Computed values

Q: What does r²SCAN give for Fe3ScGe2 [P63/mmc]?
A: The real part of the relative permittivity at 633 nm is -4.0 and the imaginary part of the dielectric function at 633 nm is 20.

Q: What does r2SCAN+rVV10 give for AuAsTe [P-1]?
A: The real part of the relative permittivity at 633 nm is 5.1 and the imaginary part of the dielectric function at 633 nm is 13.

Task: estimate the r²SCAN result for InPt8Sr3 [R3m].
Answer: real part of the relative permittivity at 633 nm -2.3 and imaginary part of the dielectric function at 633 nm 23

Q: What does r²SCAN give for Al5Pd3Ca [Cmcm]?
A: The real part of the relative permittivity at 633 nm is -11 and the imaginary part of the dielectric function at 633 nm is 11.

Task: estimate the r²SCAN result for Nb5Si4 [P63/mcm].
Answer: real part of the relative permittivity at 633 nm -1.7 and imaginary part of the dielectric function at 633 nm 20

Task: estimate the r²SCAN result for In2Ir12Si7 [P-6].
Answer: real part of the relative permittivity at 633 nm 4.8 and imaginary part of the dielectric function at 633 nm 21

Task: estimate the r²SCAN result for PtIr9V2 [P4/mmm].
Answer: real part of the relative permittivity at 633 nm -15 and imaginary part of the dielectric function at 633 nm 44

Task: estimate the r²SCAN result for CoYbC2 [Amm2].
Answer: real part of the relative permittivity at 633 nm 5.9 and imaginary part of the dielectric function at 633 nm 13

Q: What does r²SCAN give for Al2PtPd9 [P4/mmm]?
A: The real part of the relative permittivity at 633 nm is -12 and the imaginary part of the dielectric function at 633 nm is 19.

Task: estimate the r²SCAN result for Fe [Fd-3m].
Answer: real part of the relative permittivity at 633 nm -7.6 and imaginary part of the dielectric function at 633 nm 27

Q: What does r²SCAN give for PdRh2La4 [I-42d]?
A: The real part of the relative permittivity at 633 nm is 0.20 and the imaginary part of the dielectric function at 633 nm is 19.

Q: What does r²SCAN give for RhMoTiZr [P4mm]?
A: The real part of the relative permittivity at 633 nm is 0.18 and the imaginary part of the dielectric function at 633 nm is 27.

Task: estimate the r²SCAN result for TaNb2Si2 [P4/mbm].
Answer: real part of the relative permittivity at 633 nm 0.30 and imaginary part of the dielectric function at 633 nm 23

Q: What does r²SCAN give for Ba3In8Ge3 [Immm]?
A: The real part of the relative permittivity at 633 nm is -8.1 and the imaginary part of the dielectric function at 633 nm is 25.

Q: What does r²SCAN give for Ag2EuSrS2F2 [P4mm]?
A: The real part of the relative permittivity at 633 nm is 5.6 and the imaginary part of the dielectric function at 633 nm is 0.66.

Q: What does r²SCAN give for Ga2Pt2MgCa [P-3m1]?
A: The real part of the relative permittivity at 633 nm is -6.3 and the imaginary part of the dielectric function at 633 nm is 13.